FeTi2O5 (Cmcm), temperature: 300, mass of: O, mass: 4.9 by Boltzmann equation in r2SCAN+U, with O's mass set to 4.9 => r2SCAN+U BTE mode-averaged phonon linewidth normalized by frequency at 300 K with mass substitution on one element 2.61 %, off-diagonal fraction of the phonon thermal conductivity at 300 K in an r2SCAN+U BTE calculation with the mass of one atomic species changed 3.94 %, proportion of heat-carrying phonon scattering caused by 4-phonon interactions at 300 K (Peierls-Boltzmann equation, r2SCAN with a Hubbard U correction, one element assigned a different mass) 8.7 %, κ-weighted median phonon MFP at 300 K with mass substitution on one element (Boltzmann transport, r2SCAN with Hubbard U) 81.5 nm